Computed values

amorphous Si4O5N2, Pt on Si's site, mean over sites by DFT-HSE06 (remark: this method missed its lab check in oxides; a learned potential made the glass; HSE06 spreads holes too much in silica; only 3 of 6 sites gave a value) => vertical charge transition level above the VBM, charge +1 to 0 0.81 eV, vertical charge transition level below the CBM, charge +1 to 0 4.64 eV, vertical charge transition level above the VBM, charge -1 to 0 0.90 eV, vertical charge transition level below the CBM, charge -1 to 0 4.55 eV
La20Al20O60 glass, O vacancy, averaged over sites by DFT-HSE06 (remark: this method missed its lab check; a learned potential made the glass) => vertical charge transition level above the VBM, charge +2 to +1 4.99 eV, vertical charge transition level below the CBM, charge +2 to +1 0.27 eV, vertical charge transition level above the VBM, charge +1 to +2 1.93 eV, vertical charge transition level below the CBM, charge +1 to +2 3.34 eV, vertical charge transition level above the VBM, charge +1 to 0 4.88 eV, vertical charge transition level below the CBM, charge +1 to 0 0.39 eV
Al40O60 glass, Au incorporated on the Al site, averaged over sites by DFT-HSE06 (remark: this method missed its lab check; a learned potential made the glass) => vertical charge transition level above the VBM, charge -2 to -1 1.35 eV, vertical charge transition level below the CBM, charge -2 to -1 4.12 eV
Zr33.33O66.67 glass, Cl in an interstitial position, averaged over sites by DFT-HSE06 (remark: this method missed its lab check; a learned potential made the glass) => vertical charge transition level above the VBM, charge 0 to -1 3.01 eV, vertical charge transition level below the CBM, charge 0 to -1 2.20 eV
amorphous Si3N4, Ta on Si's site, mean over sites by DFT-HSE06 (remark: this method missed its lab check in oxides; a learned potential made the glass; only 3 of 6 sites gave a value) => vertical charge transition level above the VBM, charge 0 to -1 3.28 eV, vertical charge transition level below the CBM, charge 0 to -1 0.88 eV
Hf12.5Al25O62.5 glass, Zr incorporated on the Al site, averaged over sites by DFT-HSE06 (remark: this method missed its lab check; a learned potential made the glass; only 1 of 6 sites gave a value) => vertical charge transition level above the VBM, charge 0 to -1 5.79 eV, vertical charge transition level below the CBM, charge 0 to -1 -0.28 eV
Hf33.33O66.67 glass, C in an interstitial position, averaged over sites by DFT-HSE06 (remark: this method missed its lab check; a learned potential made the glass; only 1 of 6 sites gave a value) => vertical charge transition level above the VBM, charge +4 to +3 5.11 eV, vertical charge transition level below the CBM, charge +4 to +3 0.65 eV
amorphous Y2O3, Ta on Y's site, mean over sites by DFT-HSE06 (remark: this method missed its lab check; a learned potential made the glass) => vertical charge transition level above the VBM, charge +1 to +2 2.75 eV, vertical charge transition level below the CBM, charge +1 to +2 2.43 eV, vertical charge transition level above the VBM, charge -1 to 0 3.52 eV, vertical charge transition level below the CBM, charge -1 to 0 1.74 eV
Zr18.18Al18.18O63.64 glass, Pt incorporated on the Al site, averaged over sites by DFT-HSE06 (remark: this method missed its lab check; a learned potential made the glass) => vertical charge transition level above the VBM, charge +1 to 0 4.01 eV, vertical charge transition level below the CBM, charge +1 to 0 1.26 eV, vertical charge transition level above the VBM, charge 0 to +1 0.61 eV, vertical charge transition level below the CBM, charge 0 to +1 4.66 eV, vertical charge transition level above the VBM, charge 0 to -1 4.03 eV, vertical charge transition level below the CBM, charge 0 to -1 1.24 eV